PaYCs2Se4 [#10]; r²SCAN+rVV10; density of states at the Fermi level: 0.50 per eV per atom
Cr2Na3SbTe6 [#12]; r²SCAN+rVV10; Cr-site μ_spin magnitude (incl. SOC): 3.23 μ_B; total spin mag. moment incl. SO coupling: 6.02 μB per formula unit
B2PAs [#115]; GFN1-xTB (tight binding); computed direct gap E_g,dir: 1.608 eV
LiNO3 [#167]; MACE-MPA-0 (a learned potential that was trained on PBE), at its own relaxed structure and not DFT's; V/N: 10 Å3/atom
C4H6F4O2 [#14]; r²SCAN+rVV10; ⟨q_Bader⟩(C): 0.85 e; ⟨q_Bader⟩(H): 0.27 e; ⟨q_Bader⟩(O): -1.18 e; ⟨q_Bader⟩(F): -0.67 e
GaMg2AgSe4 [#121], T = 300 K; r²SCAN+rVV10; lattice component of thermal conductivity (κ_l): 2.4 W m-1 K-1; lattice contribution to thermal conductivity in the isotopically pure limit: 2.5 W m-1 K-1; lattice thermal conductivity of a polycrystal with 100 nm grains: 1.4 W m-1 K-1; thermal diffusivity α (lattice only): 1.6 mm²/s; volumetric heat capacity at constant volume: 1.53 MJ/(m³ K); anharmonic phonon linewidth as a percentage of phonon frequency (weighted by heat capacity): 2.0
CuSmS2 [#14]; r2SCAN (remark: 4f levels left out); dE_g/dP: 2.5 meV/GPa; computed band gap volume deformation potential: -0.20 eV; computed volume deformation potential of the minimum direct band gap: -0.20 eV; bulk modulus of elasticity: 83.4 GPa
Li3H3N2 [#6], neutral N vacancy (4-fold site), calculated in a cell of 32 atoms; HSE06 (remark: doubtful: a missing or small moment may come from starting with too little spin, or none); computed largest gap near E_F: 2.744 eV; computed energy of the lowest unoccupied state relative to the highest occupied state: 0.000 eV; net spin magnetisation per cell: 0.000 μ_B; maximum site-projected spin moment: 0.000 μ_B
Al3SbSe2 [#71], pressurized to 0.5 GPa; HSE06; lowest zone-center optical phonon frequency (negative if imaginary): -58.38 cm^-1
Ce2Th3PaP6 [C2/m]; r2SCAN; V/N: 25 Å3/atom
Co9Hf2Sc [#166]; r2SCAN; Sc 3d PDOS at E_F (states/eV/Sc atom): 0.61; Hf 5d PDOS at E_F (states/eV/Hf atom): 0.54; Co 3d PDOS at E_F (states/eV/Co atom): 0.99
CdSe(10-10) contacted by Mo; r2SCAN; γ_int: 1.16 J/m2
InCaBr3 [#63]; r²SCAN+rVV10; shear elastic modulus: 10.2 GPa; E: 26.8 GPa; Poisson's ratio: 0.31; calculated density: 4.13 g/cc; bulk modulus of elasticity: 23.1 GPa; elastic anisotropy (universal index): 0.66
junction between In0.25Al0.75As0.25P0.75 and ZnSe (substrate: GaAs(110)); HSE06 + spin-orbit coupling (remark: this method failed a lab check: barrier for electrons); electron barrier from In0.25Al0.75As0.25P0.75 into ZnSe: -0.069 eV
RuCrNb6 [#139]; r2SCAN; elastic stiffness C11: 296 GPa; elastic stiffness C12: 187 GPa; elastic stiffness C13: 138 GPa; elastic stiffness C33: 311 GPa; elastic stiffness C44: 63.0 GPa; elastic stiffness C66: 93.4 GPa
Y3Zr2N4 [P-3m1]; r²SCAN+rVV10; total magnetic moment per atom: 0.0 μB/atom
V2O5 [#62], F replacing O, 4c site (0.29, 0.25, 0.88); HSE06; charge-state transition level (+1/0) referenced to the VBM: 2.51 eV; charge-state transition level (+1/0) under the CBM: 1.05 eV
gamma2-Al8Mn5, Mg replacing Al (next to 9 Al and 3 Mn), 1-in-16 replacement; PBEsol+DMFT; max. long-lived d moment (PM state): 2.800 μ_B; largest equal-time local magnetic moment of any d shell: 3.152 μ_B
Cu2Ni [#164]; r2SCAN; elastic stiffness C11: 316 GPa; elastic stiffness C12: 131 GPa; elastic stiffness C13: 108 GPa; elastic stiffness C33: 331 GPa; elastic stiffness C44: 59.2 GPa; elastic stiffness C14: -33.5 GPa
Ga2Pd3 [#139]; r2SCAN; bare plasma frequency ω_pl: 7.09 eV; rms electron group velocity at E_F: 9.54 ×10⁵ m/s; bulk resistivity × electron mean free path: 9.44 ×10⁻¹⁶ Ω m²; smallest intraband plasma frequency: 5.68 eV; maximum plasma energy ħω_p: 7.70 eV; ρ × λ (best axis): 7.88 ×10⁻¹⁶ Ω m²
Pd2Rb3O4 [#63]; r2SCAN; m(O): 0.12 μ_B
cubic CuBr(110)/tetragonal AlGaAs2(100) [zincblende (110)] stack, fit 3; r²SCAN+rVV10 (remark: this method missed its lab check); hole barrier from CuBr into AlGaAs2: 0.14 eV; electron barrier from AlGaAs2 into CuBr: -0.36 eV
In2Te2S [R3m]; r²SCAN+rVV10; V/N: 31 Å3/atom
TaFeSr2O6(010) surface [#14], thickness t = 8.4 Å; HSE06 (remark: not the ground state); maximum site-projected spin moment: 4.187 μ_B
V2TiAlO6 [#146]; r²SCAN+U; antiferromagnetic ordering temperature: 89 K; mean-field ordering temperature: 147 K; Weiss temperature θ_W: 86 K; magnon bandwidth W: 65 meV; spin-wave velocity v_sw (maximum): 3.6 km/s
PbAgCl3 [#8]; r²SCAN+rVV10; hull distance: 75 meV atom⁻¹; energy of cohesion: 3.11 eV/atom; calculated density: 5.07 g/cc; heat of formation with spin-orbit effects included: -1.009 eV/atom
AuY4Te [#62]; r2SCAN; ΔH_f: -0.8 eV/atom
InNb3Ta [#12]; r2SCAN; 5d-projected electron count per Ta site in the occupied bands: 3.9; E_F-referenced center of mass of the occupied Ta 5d partial DOS: -1.89 eV; 4d-projected electron count per Nb site in the occupied bands: 4.3; E_F-referenced center of mass of the occupied Nb 4d partial DOS: -1.79 eV; 5s-projected electron count per In site in the occupied bands: 1.0; E_F-referenced center of mass of the occupied In 5s partial DOS: -6.51 eV
GaMn3 [#139]; r2SCAN; shear elastic modulus: 50 GPa
Pt4PdW [#47]; r2SCAN; 5d-projected electron count per W site in the occupied bands: 4.8; E_F-referenced center of mass of the occupied W 5d partial DOS: -3.64 eV; 4d-projected electron count per Pd site in the occupied bands: 9.3; E_F-referenced center of mass of the occupied Pd 4d partial DOS: -2.75 eV; 5d-projected electron count per Pt site in the occupied bands: 8.9; E_F-referenced center of mass of the occupied Pt 5d partial DOS: -3.66 eV
Au2Sc3Mg [#123]; LDA (VWN); computed electronic band gap: 0.0 eV
Ge in place of Si at the interface of Al(001) on Si(001), 1.69×10¹⁴ per cm²; r2SCAN (remark: the contact is strongly strained; an idealized interface; this method failed its lab check); energy difference ΔE for Si-site substitution in bulk-like Si, measured from the main interface site: 0.19 eV; E(Si site, 6th atomic layer of Si) − E(main interface site): 0.19 eV; site energy when replacing a host atom in the third silicon atomic layer, with the main interface site taken as zero: 0.18 eV; energy change on moving the impurity from the main interface site to a substitutional site in the second atomic layer of Si: 0.19 eV; energy change on moving the impurity from the main interface site to a substitutional site in the first silicon atomic layer: 0.00 eV; energy change on moving the impurity from the main interface site to a substitutional site in the first aluminum atomic layer: 0.04 eV